Computed values

## LiCeCu2As2 in P-3m1
DFT (r2SCAN) results
cell volume (6 atoms): 103.7 Å³
volume per atom: 17.28 Å³

## Ba1 In1 Pt2 in No. 194
MACE-MPA-0 (machine-learned potential) results
unit cell volume: 210.0 Å³
number of atoms in the cell: 8

## Cd1 Mg1 Se3 Zn1 in No. 186
DFT (r2SCAN) results
volume of the conventional unit cell: 311.1 Å³
number of formula units Z: 2

## B1 W2 in No. 154
DFT (r2SCAN) results
cell volume (Z = 6): 220.9 Å³

## S1 Se2 in No. 5
MACE-MPA-0+D3(BJ) (machine-learned potential) results
cell volume: 166.8 Å³
number of atoms in the cell: 6

## Na12 Nb4 O17 in No. 1
hybrid DFT (HSE06) results
unit cell volume (33 atoms): 401.9 Å³

## BaMn2Sb2 in I4/mmm
r2SCAN+rVV10 results
conventional cell volume: 276.6 Å³
number of formula units Z: 2

## TlBa4Cu3O8 in P4/mnc
DFT (r2SCAN) results
unit cell volume (32 atoms): 533.1 Å³
volume per atom: 16.66 Å³

## As1 In4 Sb3 in No. 215
DFT (PBE) results
unit-cell volume: 277.7 Å³
number of formula units Z: 1
volume per atom: 34.72 Å³

## B2 C2 Mg1 O12 V3 in No. 2
DFT (r2SCAN) results
volume of the conventional unit cell (Z = 1): 183.8 Å³

## Mg3 O4 Zn1 in No. 139
r2SCAN+rVV10 results
unit cell volume: 149.0 Å³
number of formula units Z: 2

## Cu1 Lu2 O4 in No. 139
r2SCAN-L results
unit-cell volume (Z = 2): 166.0 Å³
volume per atom: 11.86 Å³

## CaAuZn2Ge in I4mm
PET-OMat-S (machine-learned potential) results
cell volume V: 199.2 Å³
number of formula units Z: 2
volume per atom: 19.92 Å³

## Br5 Cr1 Li2 O1 in No. 8
DFT (r2SCAN) results
cell volume V (Z = 2): 490.9 Å³

## TiTaW6 in Amm2
SG4 results
volume of the unit cell (16 atoms): 253.8 Å³
volume per atom: 15.86 Å³

## Sm3 Tl5 in No. 63
DFT (PBEsol) results
conventional cell volume: 853.8 Å³
number of atoms in the cell: 32